GaTa2C (#160)
functional: r2SCAN
formation enthalpy: -0.6 eV atom⁻¹

Cr2NiO4 (#74)
functional: r2SCAN+U
formation enthalpy: -2.0 eV atom⁻¹
experiment: Cr2NiO4 (phase not stated): formation enthalpy -342 kcal/mol (298 K)

Mo2K2O7 (#2)
functional: r2SCAN
formation enthalpy: -2.2 eV atom⁻¹

Ag2RuLa5 (#55)
functional: r2SCAN
formation enthalpy: -0.3 eV atom⁻¹

ZnSiAs2 (#160)
functional: r2SCAN+rVV10
remark: doubtful: it includes the strain energy of another functional's geometry
formation enthalpy: -0.2 eV atom⁻¹
experiment: ZnSiAs2 (I-42d): formation enthalpy -92.9 kJ/mol

TlKRb2I4 (#10)
functional: PBEsol
formation enthalpy: -1.4 eV atom⁻¹

α-BeO
functional: vdW-DF-cx
formation enthalpy: -2.9 eV atom⁻¹
experiment: formation enthalpy -599 kJ/mol (298 K)

ScBaP2O8 (#164)
functional: r2SCAN
formation enthalpy: -2.9 eV atom⁻¹

Cu2MnGa (Fm-3m)
functional: RPA@PBEsol
remark: doubtful: it includes the strain energy of another functional's geometry
formation enthalpy: -0.1 eV atom⁻¹

RuFeCoGa (F-43m)
functional: LDA
formation enthalpy: -0.1 eV atom⁻¹

SnOsZr (#189)
functional: r2SCAN+SOC
remark: doubtful: it includes the strain energy of another functional's geometry
formation enthalpy: -0.3 eV atom⁻¹

KOsOBr4 (C2/m)
functional: r2SCAN+rVV10
formation enthalpy: -0.9 eV atom⁻¹

Cu2BaGeS4 (#152)
functional: r2SCAN0
formation enthalpy: -1.1 eV atom⁻¹

Ir6TaHf2Sc3 (#65)
functional: HSE06
formation enthalpy: -1.0 eV atom⁻¹

Mo3Hg2I8 (#2)
functional: r2SCAN+rVV10
formation enthalpy: -0.4 eV atom⁻¹

Pd3Y2Sr (#123)
functional: r2SCAN
formation enthalpy: -0.8 eV atom⁻¹

Al14Th6Y2KTe2 (#166)
functional: r2SCAN
formation enthalpy: -0.7 eV atom⁻¹

Bi2Ga2Ba (#139)
functional: r2SCAN+rVV10
formation enthalpy: -0.4 eV atom⁻¹

V2BiInO8 (#82), 1:1 superlattice
functional: PBEsol
formation enthalpy: -2.0 eV atom⁻¹

tau-Ni23B6
functional: r2SCAN
formation enthalpy: -0.2 eV atom⁻¹

HfSc2N3 (#12)
functional: r2SCAN+rVV10
formation enthalpy: -2.2 eV atom⁻¹

W4TiSi10 (#139)
functional: r2SCAN
formation enthalpy: -0.3 eV atom⁻¹

Mo2Er5O12 (#5)
functional: r2SCAN+U
formation enthalpy: -3.4 eV atom⁻¹

Sn4Rh (#68), treated as non-magnetic
functional: r2SCAN
formation enthalpy: -0.2 eV atom⁻¹